Simulation summary

According to DFT-r2SCAN, NbMn2Pt3 (P4/mmm) has a theoretical band gap in the presence of spin-orbit coupling of 0.00 eV. At the DFT-HSE06 level, CsAuSb2 (C2/m) shows a theoretical band gap in the presence of spin-orbit coupling of 0.06 eV. At the DFT-HSE06 level, InF (P4/nmm) shows a theoretical band gap in the presence of spin-orbit coupling of 0.00 eV. According to DFT-HSE06, ZnMo6Te6 (C2) has a theoretical band gap in the presence of spin-orbit coupling of 0.00 eV. At the DFT-HSE06 level, a random alloy of IrSbS0.75Te0.25 (P213) shows a theoretical band gap in the presence of spin-orbit coupling of 1.83 eV, a theoretical Eg^dir of 2.15 eV, a theoretical band gap bowing parameter of 0.78 eV and an Eg bowing b including spin-orbit effects of 0.60 eV. According to DFT-r2SCAN, intermetallic Ni12Ga3Sn (No. 123) has a theoretical band gap in the presence of spin-orbit coupling of 0.00 eV. At the DFT-HSE06 level, Ag4SnP10 (silver tin phosphide) (No. 160) shows a theoretical band gap in the presence of spin-orbit coupling of 0.00 eV. According to DFT-r2SCAN, Sr6Au3N (strontium gold nitride) (No. 14) has a theoretical band gap in the presence of spin-orbit coupling of 0.00 eV. At the DFT-r2SCAN level, intermetallic TaNi15Zn4 (No. 123) shows a theoretical band gap in the presence of spin-orbit coupling of 0.00 eV. According to DFT-r2SCAN, Sc2BiS (R3m) has a theoretical band gap in the presence of spin-orbit coupling of 0.00 eV. According to r²SCAN+U+rVV10, I12MnSe2 (No. 12) has a theoretical band gap in the presence of spin-orbit coupling of 0.00 eV. According to DFT-r2SCAN, Ca2SnGe (calcium tin germanide) (No. 38) has a theoretical band gap in the presence of spin-orbit coupling of 0.00 eV. At the DFT-r2SCAN level, Au4SnBi (F-43m) shows a theoretical band gap in the presence of spin-orbit coupling of 0.00 eV. At the r²SCAN+rVV10 level, BiPoTl3 (No. 11) shows a theoretical band gap in the presence of spin-orbit coupling of 0.00 eV. At the DFT-r2SCAN level, Hf3TiCr8 (P3m1) shows a theoretical band gap in the presence of spin-orbit coupling of 0.00 eV. According to DFT-HSE06, a chemically disordered alloy of ZnSnxSi1−xAs2 (x = 0.375) (No. 122) has a theoretical band gap in the presence of spin-orbit coupling of 1.45 eV. According to DFT-HSE06, SrCaSb4 (strontium calcium antimonide) (No. 6) has a theoretical band gap in the presence of spin-orbit coupling of 0.00 eV. At the DFT-HSE06 level, a chemically disordered alloy of In6.25Ga0.75Te10 (No. 155) shows a theoretical band gap in the presence of spin-orbit coupling of 1.68 eV, a theoretical Eg^dir of 1.77 eV and a theoretical band gap bowing parameter of -0.18 eV. At the r²SCAN+rVV10 level, Ba5ZnI4 (barium zinc iodide) (No. 87) shows a theoretical band gap in the presence of spin-orbit coupling of 0.00 eV. According to DFT-r2SCAN, intermetallic Hf2NbBi (No. 123) has a theoretical band gap in the presence of spin-orbit coupling of 0.00 eV. According to DFT-r2SCAN, intermetallic Mg3Hf2Ni2 (No. 65) has a theoretical band gap in the presence of spin-orbit coupling of 0.00 eV. According to DFT-HSE06, CdZn3Al8S16 (R3m) has a theoretical band gap in the presence of spin-orbit coupling of 3.41 eV. According to DFT-HSE06, intermetallic LaY3Bi4 (No. 65) has a theoretical band gap in the presence of spin-orbit coupling of 0.00 eV. At the HSEsol level, Al6Ba16CuS40Sb8Ta (No. 8) shows a theoretical band gap in the presence of spin-orbit coupling of 1.62 eV and an energy above the convex hull of competing phases of 19 meV per atom. According to DFT-r2SCAN, intermetallic HfPdGa (No. 194) has a theoretical band gap in the presence of spin-orbit coupling of 0.00 eV. According to DFT-r2SCAN, intermetallic Cu2PtGa (No. 59) has a theoretical band gap in the presence of spin-orbit coupling of 0.00 eV. At the r²SCAN+rVV10 level, Rb2AcPaTe4 (rubidium actinium protactinium telluride) (No. 10) shows a theoretical band gap in the presence of spin-orbit coupling of 0.00 eV. At the DFT-r2SCAN level, intermetallic Sc4TaRu5 (No. 123) shows a theoretical band gap in the presence of spin-orbit coupling of 0.00 eV. According to DFT-r2SCAN, NiPtGe2 (nickel platinum germanide) (No. 26) has a theoretical band gap in the presence of spin-orbit coupling of 0.00 eV. At the r²SCAN+rVV10 level, AsSe3Te (No. 11) shows a theoretical band gap in the presence of spin-orbit coupling of 0.00 eV. According to DFT-HSE06, a random alloy of Y0.7Sc1.3Si2O7 (C2/m) (remark: The cell didn't keep the structure that is given, since the atoms of one kind of site moved 0.12 Å together, so its values are those of a distorted form) has a theoretical band gap in the presence of spin-orbit coupling of 6.41 eV and a theoretical Eg^dir of 6.64 eV. According to DFT-HSE06, a chemically disordered alloy of HfxZr1−xS2 (x = 0.486) (No. 164) has a theoretical band gap in the presence of spin-orbit coupling of 1.73 eV, a smallest direct gap among the calculated k-points of 2.61 eV and a theoretical band gap bowing parameter of 0.11 eV.